Computed values

compound; space group; method; result
Ba35GdGe16O4; Pm; r²SCAN; "volume of the unit cell 2013 Å³; number of formula units Z 1; volume per atom 35.94 Å³"
PbCd2Se3; C2/c; r²SCAN+rVV10; "unit cell volume (Z = 4) 591.3 Å³; volume per atom 24.64 Å³"
Ba4Bi2O9; P-3m1; r²SCAN; unit cell volume (Z = 1) 269.7 Å³
Sr3V2O8; R-3m; MS-B86bl; conventional cell volume (hexagonal axes, Z = 3) 576.1 Å³
RaP2O6; P-31m; r²SCAN; unit-cell volume (9 atoms) 109.8 Å³
SrRuNi3O8; R-3m; SevenNet-0 (machine-learned potential); "volume of the conventional unit cell (hexagonal axes) 524.6 Å³; number of formula units Z 3"
BaSm2PdO5; Pnma; r²SCAN; conventional cell volume (36 atoms) 544.3 Å³
Pd2VO6; P42/mnm; r²SCAN; cell volume V (Z = 2) 186.1 Å³
strontium fluorotitanate (SrTiF6); R-3m; PBEsol+U; volume of the unit cell (hexagonal axes, 24 atoms) 310.4 Å³
YAlSi; Cmcm; GGA-PBE; "cell volume 236.0 Å³; number of atoms in the cell 12"
Rb2UO4; Cmmm; SevenNet-l3i5 (machine-learned potential); "volume of the conventional unit cell 341.8 Å³; number of formula units Z 2"
Zr2Nb2CrC5; R-3m; PET-OMat-S (machine-learned potential); volume of the conventional unit cell (hexagonal axes, 30 atoms) 344.7 Å³